Computed values

1. triclinic europium borate: r2SCAN meta-GGA Pugh's ductility index (B/G) 2.00, longitudinal sound velocity 5.25 km s⁻¹, S-wave velocity V_S 2.87 km s⁻¹, Debye-averaged speed of sound 3.20 km s⁻¹, Debye temperature 419 K, amorphous limit of the lattice thermal conductivity 1.2 W m-1 K-1
2. P2Se [Pm, no. 6]: r2SCAN+rVV10 shifted to the HSE06 gap principal refractive index at 589 nm (34° from a) 2.95, refractive index along the b axis at 589 nm 3.46, refractive index at 43° from [001] at a wavelength of 589 nm 3.52
3. Ti4CN3 [R-3m]: r2SCAN meta-GGA shear modulus 206 GPa, Young's modulus (Y) 499 GPa
4. BaZn2Al2(101) surface [I4/mmm, no. 139], terminated by a half layer of Ba, with Al beneath: r2SCAN meta-GGA direction-averaged surface stress (tensile positive) 0.9 N/m